DFT results

When SrYIr4 [F-43m] is calculated with DFT-r2SCAN, the energy above hull (E_hull) is 40 meV per atom, the atomisation energy per atom is 6.32 eV per atom, the electronic density of states at the Fermi level N(E_F) is 0.96 per eV per atom, the bare Sommerfeld coefficient is 13.56 mJ/(mol K²), the D_calc is 14.23 g/cm3 and the spin-orbit-corrected formation energy per atom is -0.589 eV per atom.
We ran r²SCAN+rVV10, harmonic, at constant volume on Be4 Ge1 Te5 [No. 156] and found that its C_V(298 K) from r2SCAN harmonic phonons is 215 J/(mol K).
When CuGa2 with Zn on 2 of 7 Cu sites and Al on 7 of 14 Ga sites is calculated with DFT-r2SCAN (remark: it fails the test of stability), the volume change relative to the constituent elements is -0.772 %, the Δ_fH is -0.0576 eV/atom and the energy with respect to the most stable combination of other phases is 0.057 eV/atom.
When Eu1 O6 Sn1 Te1 [No. 149] is calculated with DFT-r2SCAN, the constant-volume heat capacity at 50 K is 34.2 J/(mol K), the constant-volume heat capacity at 100 K is 75.6 J/(mol K), the constant-volume heat capacity at 200 K is 139.5 J/(mol K), the constant-volume heat capacity at 298 K is 174.6 J/(mol K), the constant-volume heat capacity at 600 K is 209.7 J/(mol K) and the constant-volume heat capacity at 1000 K is 218.7 J/(mol K).
We ran DFT-r2SCAN on Hf1 Sn1 Ti2 [No. 123] and found that its energy above hull (E_hull) is 41 meV per atom, its atomisation energy per atom is 5.04 eV per atom, its electronic density of states at the Fermi level N(E_F) is 0.96 per eV per atom, its bare Sommerfeld coefficient is 9.08 mJ/(mol K²), its D_calc is 8.48 g/cm3 and its spin-orbit-corrected formation energy per atom is -0.294 eV per atom.
When fergusonite-type EuTaO4 is calculated with DFT-r2SCAN, the S_vib(50 K) is 9.0 J/(mol K), the S_vib(100 K) is 33.0 J/(mol K), the S_vib(200 K) is 82.8 J/(mol K), the S_vib(298 K) is 124.8 J/(mol K), the S_vib(600 K) is 214.8 J/(mol K) and the S_vib(1000 K) is 287.4 J/(mol K).
When NiS2F2 [P-1] is calculated with r²SCAN+rVV10, the energy above hull (E_hull) is 193 meV per atom, the atomisation energy per atom is 3.74 eV per atom, the electronic density of states at the Fermi level N(E_F) is 0.16 per eV per atom, the bare Sommerfeld coefficient is 1.85 mJ/(mol K²) and the D_calc is 3.64 g/cm3.
When La1 Ru1 Zn3 [No. 11] is calculated with DFT-r2SCAN, the energy above hull (E_hull) is 85 meV per atom, the atomisation energy per atom is 3.18 eV per atom, the electronic density of states at the Fermi level N(E_F) is 0.46 per eV per atom, the bare Sommerfeld coefficient is 5.40 mJ/(mol K²) and the D_calc is 8.08 g/cm3.
When amorphous 53.8SnO2-18.6Ga2O3-9.6In2O3-17.9ZnO (mol%) is calculated with r²SCAN+rVV10 (remark: a learned potential made the glass), the lattice vibrational entropy at room temperature is 2.42 k_B per atom and the zero-point energy is 67.3 meV per atom.
We ran DFT-r2SCAN on In1 La1 Y2 [No. 123] and found that its energy above hull (E_hull) is 47 meV per atom, its atomisation energy per atom is 3.97 eV per atom, its electronic density of states at the Fermi level N(E_F) is 0.64 per eV per atom, its bare Sommerfeld coefficient is 6.00 mJ/(mol K²) and its D_calc is 5.74 g/cm3.
We ran PET-MAD, anharmonic (SCPH), at 300 K, on a structure that the potential relaxed and DFT didn't on O1 Sc3 Sn1 [No. 127] (temperature: 300) and found that its mean atomic volume at room temperature by SCPH with a machine-learned force field (MLFF) is 17.63 A^3/atom and its lattice vibrational entropy at room temperature (SCPH, ML force field) is 140.0 J/(mol K).
We ran r²SCAN+rVV10 on Ba2 Bi1 P1 Zn1 [No. 11] and found that its S_vib(50 K) is 44.5 J/(mol K), its S_vib(100 K) is 102.0 J/(mol K), its S_vib(200 K) is 176.5 J/(mol K), its S_vib(298 K) is 223.5 J/(mol K), its S_vib(600 K) is 309.0 J/(mol K) and its S_vib(1000 K) is 372.5 J/(mol K).
When Hf2RuAl3 [R-3m] is calculated with PBEsol+DMFT, the Sommerfeld coefficient γ is 13.416 mJ/(mol K²).
When Au3 Ge4 Ir1 Sr2 [No. 115] is calculated with DFT-r2SCAN, the energy above hull (E_hull) is 73 meV per atom, the atomisation energy per atom is 4.14 eV per atom, the electronic density of states at the Fermi level N(E_F) is 0.48 per eV per atom, the bare Sommerfeld coefficient is 11.4 mJ/(mol K²), the D_calc is 9.96 g/cm3 and the spin-orbit-corrected formation energy per atom is -0.506 eV per atom.
We ran DFT-r2SCAN on BaPdZnIn [R3m] and found that its energy above hull (E_hull) is 77 meV per atom, its atomisation energy per atom is 3.03 eV per atom, its electronic density of states at the Fermi level N(E_F) is 0.37 per eV per atom, its bare Sommerfeld coefficient is 3.48 mJ/(mol K²) and its D_calc is 6.55 g/cm3.
We ran PBEsol, harmonic on ordered In0.875Al0.125As [No. 216] (element: In) and found that its ω_upper/ω_lower for the first phonon band gap (PBEsol, 1 if none) is 1.31, its zero-point vibrational energy calculated with PBEsol is 28.3 meV per atom, its S_vib (298 K, PBEsol) is 75.8 J/(mol K), its PBEsol indium phonon band center is 118 1/cm, its indium mean force constant ⟨F⟩ calculated with PBEsol is 127 N/m and its PBEsol rms displacement of In along one axis at 0 K is 0.0428 Å.
When C2 Cu1 N3 [No. 63] is calculated with r²SCAN+rVV10, the constant-volume heat capacity at 50 K is 28.2 J/(mol K), the constant-volume heat capacity at 100 K is 51.6 J/(mol K), the constant-volume heat capacity at 200 K is 81.6 J/(mol K), the constant-volume heat capacity at 298 K is 98.4 J/(mol K), the constant-volume heat capacity at 600 K is 120.6 J/(mol K) and the constant-volume heat capacity at 1000 K is 133.8 J/(mol K).
When a-C66B34 (density 2.006 g/cm³) is calculated with r²SCAN+rVV10 (remark: a learned potential made the glass), the lattice vibrational entropy at room temperature is 0.858 k_B per atom and the zero-point energy is 142 meV per atom.
When As2 Ca1 Rh2 Y1 [No. 164] is calculated with DFT-r2SCAN, the energy above hull (E_hull) is 83 meV per atom, the atomisation energy per atom is 4.86 eV per atom, the electronic density of states at the Fermi level N(E_F) is 0.87 per eV per atom, the bare Sommerfeld coefficient is 12.24 mJ/(mol K²) and the D_calc is 6.57 g/cm3.
We ran PBEsol+DMFT on C1 Mn6 N2 [No. 162] (at 15 GPa) and found that its Sommerfeld coefficient γ is 92.97 mJ/(mol K²).
When Cr1 Ir4 [No. 87] is calculated with DFT-r2SCAN, the energy above hull (E_hull) is 58 meV per atom, the atomisation energy per atom is 6.54 eV per atom, the electronic density of states at the Fermi level N(E_F) is 0.80 per eV per atom, the bare Sommerfeld coefficient is 9.45 mJ/(mol K²), the D_calc is 19.56 g/cm3 and the spin-orbit-corrected formation energy per atom is -0.154 eV per atom.
We ran DFT-r2SCAN on diopside (CaMgSi2O6) [C2/c] and found that its S_vib(50 K) is 4 J/(mol K), its S_vib(100 K) is 25 J/(mol K), its S_vib(200 K) is 85 J/(mol K), its S_vib(298 K) is 142 J/(mol K), its S_vib(600 K) is 278 J/(mol K) and its S_vib(1000 K) is 395 J/(mol K). Experimentally, it has a standard entropy of 143.1 J/(mol K) (298 K).
When Cd2 In1 Na1 Te4 [No. 121] is calculated with r²SCAN+rVV10, harmonic, the edge wavenumber ratio ν_high/ν_low for the first gap in the r2SCAN lattice vibration spectrum (1 in the absence of a gap) is 1.07, the zero-point energy E_ZP from r2SCAN phonons is 20.0 meV per atom and the harmonic vibrational entropy at 298 K from r2SCAN is 376.0 J/(mol K).
When Ge2 W1 [No. 62] is calculated with DFT-r2SCAN, the energy above hull (E_hull) is 69 meV per atom, the atomisation energy per atom is 5.17 eV per atom, the electronic density of states at the Fermi level N(E_F) is 0.11 per eV per atom, the bare Sommerfeld coefficient is 0.78 mJ/(mol K²), the D_calc is 11.58 g/cm3 and the spin-orbit-corrected formation energy per atom is 0.089 eV per atom. Experimentally, Ge2 W1 (MoSi2 type, I4/mmm) has a density of 12.1 g/cm³ (X-ray density, Ge-rich limit of homogeneity range, X-ray powder diffraction).